| compound | symmetry | functional | static powder d_eff [pm/V] | maximum static SHG coefficient for parallel polarizations [pm/V] |
|---|---|---|---|---|
| hemimorphite (Zn4Si2O7(OH)2·H2O) | - | r2SCAN, static, by perturbation theory | 0.33 | 0.78 |
| MoTiZnO6 | #146 | r2SCAN, static, by perturbation theory | 23.41 | 30.42 |
| SnIF | P3m1 | r2SCAN, static, by perturbation theory | 31.93 | 63.12 |
| ZnAl2Te4 | I-4 | r2SCAN, static, by perturbation theory | 34.97 | 47.78 |
| KNbWO6 | R3m | r2SCAN, static, by perturbation theory | 22.38 | 29.34 |
| Ti3Li5Ge2B5O20 | #5 | r2SCAN, static, by perturbation theory | 4.52 | 6.20 |